Simulation summary

With PET-OMat-S (machine-learned potential), we obtain for CoCu2Sn2 in P-6m2 a bulk modulus of 111 GPa.

Calculations on Mg2YAsO6 in R3 (R3 order with 54% unlike pairs) with AM05 (remark: doubtful: it includes the strain energy of another functional's geometry) yield an E_rel (reference: R3 ordering, 100% unlike pairs) of -35.35 meV atom⁻¹.

Calculations on rhombohedral AuBiS2 in R-3m with r2SCAN+rVV10 yield a bulk modulus of 55 GPa.

With SCAN, we obtain for Rb2LiBi in Cmcm a formation enthalpy of -0.49 eV per atom.